First-principles data

r2SCAN meta-GGA run on Hf2FeGe2 (C2/m) finished: magnetic moment = 0.00 μB per formula unit
r2SCAN meta-GGA run on Co4Ni3Ga (I4/mmm) (remark: another spin order may be lower) finished: magnetic moment = 8.72 μB per formula unit
r²SCAN+rVV10 run on Cu2HgTeI2 (P3_1) finished: magnetic moment = 0.00 μB per formula unit
HSE06 hybrid DFT run on BiGaO4 (P2/c) finished: magnetic moment = 0.00 μB per formula unit
HSE06 hybrid DFT run on FeNi4 (I4/m) finished: magnetic moment = 6.44 μB per formula unit
r²SCAN+rVV10 run on CaPtF6 (R-3) finished: magnetic moment = 0.00 μB per formula unit
DFT-LDA run on Rb2MoCl4Br2 (I4/mmm) (remark: another spin order may be lower) finished: magnetic moment = 2.00 μB per formula unit
HSE06 hybrid DFT run on Gd2O2Se (P-3m1) (remark: other calculations of this phase find no net moment) finished: magnetic moment = 14.0 μB per formula unit
DFT (PBEsol) run on Sc2VPd3 (P2/m) (remark: another spin order may be lower) finished: magnetic moment = 2.89 μB per formula unit
r2SCAN meta-GGA run on BiScSe3 (R3m) finished: magnetic moment = 0.00 μB per formula unit
r2SCAN meta-GGA run on Y2Fe17C3 (R-3m) finished: magnetic moment = 41.98 μB per formula unit
rev-vdW-DF2 run on MgZr2 (R-3m) finished: magnetic moment = 0.00 μB per formula unit